Simulation summary

* CdZn3Sn2O8 (R-3m): DFT-r2SCAN conduction-band effective mass 0.20 m₀
* Sn₂UK₃Te₆ (C2/m): r2SCAN+rVV10 formation enthalpy -0.89 eV per atom
* C₄₀H₂₄CuN₆O₆ (P-1): r2SCAN+rVV10 effective mass of holes at 22° to the bc-plane normal 1.5 m₀, hole effective mass along a direction 12° from [011] 23 m₀, hole effective mass along a direction 21° from [01−1] 50 m₀
* Rb2SnBr2Cl2 (I4/mmm): r2SCAN+rVV10 density of states effective mass for electrons 0.86 m₀, effective DOS Nc (T = 300 K) 2e+19 cm⁻³, energy difference between the first and second conduction bands 0.00 eV, effective mass (holes) 0.21 m₀, mdh* 0.76 m₀, effective valence band density of states (300 K) 1.7e+19 cm⁻³
* CsHS (P21/m): DFT-r2SCAN (remark: without LO-TO splitting) highest-frequency Γ mode without LO–TO splitting 2661 cm^-1
* FeInGaF6 (C2): r2SCAN+U mean Fe spin magnetic moment including the spin polarization it induces 4 μB
* AlNi₂O₄(1 0 0) slab (Fd-3m), terminated by half a plane of Al over Ni₂O₄: DFT-r2SCAN mean of the two principal surface stresses (tension positive) 0.7 N/m
* BaCuCmS₃ (Cmcm): DFT-r2SCAN ΔE to next VB (same spin) 0.01 eV
* K8As2Te (Immm): r2SCAN+rVV10 E above hull 2 meV/atom, cohesive energy 2.12 eV per atom, density ρ 2.53 g/cm3, E_form (SOC) -0.666 eV per atom
* film of tetragonal Zr₂Si(101) on hexagonal ZnO(10-10): r2SCAN+rVV10 (remark: this method failed a lab check: work of separation) work of separation per unit area 2.41 J/m^2
* andalusite-type Al₂GeO₅(1 1 0) slab, terminated by 2 O over half a plane of Al₂Ge₂O₂ and O, from the bulk band edges: DFT-HSE06 valence band maximum below the vacuum level 10.41 eV
* IrRu₅Hf₆ (Immm): DFT-r2SCAN mean imaginary dielectric constant ε₂ due to interband transitions at wavelengths of 800 to 2500 nm 28